Simulation summary

Bi6WO12 (space group R-3), O_i, under the most favorable growth conditions for the defect | r²SCAN+rVV10 with HSE06 band edges | defect formation energy at mid-gap: 1.12 eV